We ran DFT-r2SCAN on CaMgVO4F (C2/c) and found that its gravimetric heat capacity at constant volume (298 K) is 0.754 J/(g K).
We ran r2SCAN+rVV10 on Pnma Cr3C2 (001)/Fm-3m LaP (100) and found that its minimum atom–atom distance between film and substrate is 2.27 Å and its interface dipole barrier is 1.42 eV.
When Ru on Hf's site in amorphous HfO2 (mean over sites) is calculated with DFT-r2SCAN (remark: the same calculation in HSE06 failed its lab check; a learned potential made the glass), the (2+/+) double donor level above the valence band is 0.23 eV, the (+/0) donor level above the valence band is 1.37 eV, the acceptor ionization energy (0/-) is 2.19 eV and the (-/2-) double acceptor level above the valence band is 2.74 eV.
We ran RPBE against the same mixture relaxed again on Sr7LaPt2 (C2, No. 5) (compare: mixture) and found that its ΔE_RPBE vs. competing-phase mixture is 26 meV atom⁻¹.
We ran r2SCAN with HSE06 band edges on Y vacancy in perovskite YGaO3 (Pnma) and found that its emission bandwidth at 300 K for electron capture by a center of charge -2 is 0.66 eV.
We ran DFT (LDA) on the (100) face of CoPd5 (Cmmm, No. 65) (7.6-Å-thick slab) and found that its magnetization M is 0.62 μB/atom.
We ran DFT-r2SCAN on Na2BaRuF8 (P2/m, No. 10) and found that its magnetization M is 0.00 μB/atom.
We ran r2SCAN+U on Cr2VO6 (P42/mnm, No. 136) and found that its volume dependence of the magnetic moment, ∂ln m/∂ln V is 0.82 and its bulk modulus is 234 GPa.